When Rb4NpPu3O12 (Immm) is calculated with DFT (r2SCAN), the effective mass of electrons is 6.00 m₀.
We ran hybrid DFT (HSE06) on CsHoW2O8 (P-3m1) (remark: 4f levels left out) and found that its theoretical minimum direct energy gap is 6.31 eV, its theoretical Eg (with SOC) is 6.10 eV and its theoretical min. direct gap (incl. SOC) is 6.19 eV.
When Ho(CH3ON)2(HCO2)3 (C2) is calculated with DFT (r2SCAN), the average self-force constant of N is 903 N/m, the average self-force constant of H is 240 N/m, the average self-force constant of Ho is 238 N/m, the average self-force constant of C is 941 N/m and the average self-force constant of O is 429 N/m.
When Hf4AlC2S (P-6m2) is calculated with DFT (r2SCAN), the average interband ε₂ between 800 and 2500 nm is 29.
We ran r2SCAN+rVV10 on the (010) surface of Br₃CsCu₂ (Cmcm, no. 63) (Cs termination above Br, from the bulk band edges) and found that its valence band maximum below the vacuum level is 4.4 eV.
We ran DFT (r2SCAN) on the (11-1) surface of Ba3Er2Cu2PtO10 (C2/m) (ending in O over BaCu) (remark: 4f levels left out) and found that its unoccupied surface-state position below the conduction band edge is 0.83 eV and its average surface stress (fxx + fyy)/2 (positive in tension) is 1.1 N/m.
When Cs₂MnTe₄Ti (Fddd, no. 70) is calculated with r2SCAN+rVV10, the net magnetization is 0.6 μ_B/atom.
We ran DFT (r2SCAN) on pyrite-type N₂Pt (-0.8% biaxial strain in the (001) plane) (remark: doubtful) and found that its mh* (harmonic average over directions) is 0.266 m₀.
We ran r2SCAN+rVV10 on NiSb(0001) grown on Cu(111), coincidence cell 2 and found that its shortest interfacial contact distance is 2.29 Å.
We ran r2SCAN+rVV10 on monolayer WSi2N4 on Rh(111) and found that its unrelaxed W_sep is 0.541 J/m², its height of the monolayer above the substrate surface is 3.07 Å, its work function Φ of the contact is 5.27 eV and its E_vac(with sheet) − E_vac(without sheet) is -1.04 eV.
When MgFeGe4 (I4/mcm) is calculated with DFT (r2SCAN) (remark: metallic, and in good metals electrons carry most of the heat), the B/G ratio is 1.02, the longitudinal acoustic velocity is 4.79 km/s, the transverse sound velocity is 3.13 km/s, the mean sound velocity vm is 3.43 km/s, the θD is 401 K and the theoretical minimum κL is 0.95 W/m·K.
When GeMnSe₅Sr₂ (Cmc2₁, no. 36) is calculated with r2SCAN+rVV10, the mean Bader atomic volume of strontium is 19.1 Å3, the mean Bader atomic volume of manganese is 13.6 Å3, the mean Bader atomic volume of germanium is 15.9 Å3 and the mean Bader atomic volume of selenium is 32.8 Å3.
We ran r2SCAN+rVV10 on C15H13NO7S (P-1) and found that its electron effective mass in a direction tilted 3 degrees from the a axis is 5.4 m₀ and its me* at 17° from [1−1−1] is 50 m₀.
When Sr2ZnGa3Ge4 (P-4m2) is calculated with DFT (r2SCAN), the real permittivity ε′ at 633 nm is 6.4 and the dielectric loss factor ε″ at 633 nm wavelength is 20.
When In₂PTi₆ (P-62m, no. 189) is calculated with PET-OMat-S (machine-learned potential), the cell volume per atom is 18 Å³ per atom.
When ammineite (Cl₂CuH₆N₂) is calculated with r2SCAN+rVV10 shifted to the HSE06 gap, the E_onset (direct absorption, α = 1/μm) is 3.49 eV, the theoretical blueshift of the absorption onset from the bandgap is 0.15 eV, the E_onset (direct absorption, α = 10/μm) is 3.65 eV, the direct-transition absorption coefficient α(589 nm) is 0.00 per μm and the ideal solar cell efficiency for a 0.5 μm thick absorber with direct absorption only is 1.3 %.
When the interface of Ge with Si₁₋ₓGeₓ (x = 0.6875), pseudomorphic on Si(001) is calculated with HSE06 + SOC, the CBO (Si₀.₃₁₂₅Ge₀.₆₈₇₅ − Ge) is -0.145 eV, the VBO (Ge − Si₀.₃₁₂₅Ge₀.₆₈₇₅) is 0.341 eV, the theoretical energy gap of Ge is 0.455 eV and the theoretical energy gap of Si₀.₃₁₂₅Ge₀.₆₈₇₅ is 0.651 eV.
We ran r2SCAN+rVV10 on As₄HfLa₃ (Cmmm, no. 65) and found that its CIELAB lightness L* is 67, its colour parameter a* is -1, its CIE 1976 b* coordinate is 0.00 and its chroma (C*ab) is 1.
When F₆NNbO (I2₁3, no. 199) is calculated with r2SCAN+rVV10, the density ρ is 3.23 g/cm^3 and the cohesive energy of the solid is 4.67 eV/atom.
When the (11-20) surface of Li3MgGa2 (P63/mmc) is calculated with DFT (r2SCAN), the γ_surf is 0.7 J/m².
When O₈Pb₂SiSn (Immm, no. 71) is calculated with SevenNet-l3i5 (machine-learned potential), the lowest q = 0 optical phonon frequency ν_opt (minus sign if imaginary) is 59.47 1/cm.
When In₃Ni₆PdSn₂ (P-3m1, no. 164) is calculated with DFT-PBEsol, the density of states N(E) averaged over approximately EF ± 0.4 eV is 0.533 states/eV per atom.
When S₃SeVW (P3m1, no. 156) is calculated with DFT (LDA), the theoretical bandgap is 0.0 eV.
We ran r2SCAN+rVV10 on a-Si₀.₆₆Al₀.₂₂Ca₀.₁₂O₁.₇₇ (remark: a learned potential made the glass; the cells have voids; this method failed its lab check; its conductivities tend to be low) and found that its thermal conductivity at 100 K from Allen-Feldman theory is 0.449 W/m·K, its thermal conductivity at 150 K from Allen-Feldman theory is 0.625 W/m·K, its thermal conductivity at 200 K from Allen-Feldman theory is 0.747 W/m·K, its thermal conductivity at 250 K from Allen-Feldman theory is 0.834 W/m·K, its thermal conductivity at 400 K from Allen-Feldman theory is 0.988 W/m·K and its thermal conductivity at 500 K from Allen-Feldman theory is 1.04 W/m·K.
We ran HSE06 + SOC on conduction-band electrons in N₆Sc₅Y (C2/m, no. 12) and found that its maximum power factor divided by relaxation time at 300 K is 10 ×10¹⁰ W/(m K² s), its maximum power factor divided by relaxation time at 600 K is 27 ×10¹⁰ W/(m K² s) and its maximum power factor divided by relaxation time at 900 K is 48 ×10¹⁰ W/(m K² s).
When P63mc AlN(10-10) on P6322 BaAl2O4(0001) is calculated with r2SCAN+rVV10, the separation work is 2.80 J/m², the shortest interfacial contact distance is 1.79 Å and the potential step due to the interface dipole is 0.78 eV.
When AgAl₃Au₄Sr₂ (P-4m2, no. 115) is calculated with DFT (r2SCAN), the shortest Au–Al distance is 2.54 Å, the shortest Ag–Au distance is 2.74 Å and the shortest Sr–Au distance is 3.38 Å.
When B₂Li₄O₆Yb (Pnnm, no. 58) is calculated with DFT (r2SCAN), the interband absorption edge is 1.16 eV, the opaque-surface solar absorptance α_sol is 91 %, the light transmittance τv of a 10 nm layer is 88 %, the spectral width of the indefinite-permittivity range is 0.00 eV and the average interband ε₂ between 800 and 2500 nm is 0.62.
When Ba₃Ge₆N₄O₉ (P3, no. 143) is calculated with DFT (r2SCAN) (remark: without LO-TO splitting), the top zone-centre optical mode is 874 1/cm.
We ran hybrid DFT (HSE06) on a neutral missing rhodium atom (v(Rh)) in Fe₂RhZr₃ (P4/mmm, no. 123) (24-atom cell) and found that its density of states N(E) averaged over approximately EF ± 0.4 eV is 0.554 states/eV per atom, its degree of spin polarisation around EF is -1.85 %, its M_tot per cell is 9.742 Bohr magnetons and its maximum spin magnetic moment on a single atom is 2.639 Bohr magnetons.
When F₂O₄RbSSb (Pna2₁, no. 33) is calculated with DFT (r2SCAN), the specific heat cv at 298 K is 0.490 J g⁻¹ K⁻¹.
We ran PET-OMAD-S (machine-learned potential) on Ca₃Pd₈Pt (R-3m, no. 166) and found that its C44 is 43.57 GPa, its Voigt-Reuss-Hill Poisson ratio ν_VRH is 0.326, its longitudinal sound velocity vl (polycrystalline) is 4.562 km/s, its transverse sound velocity vt of the polycrystalline aggregate is 2.320 km/s and its Debye temperature (elastic) is 296.1 K.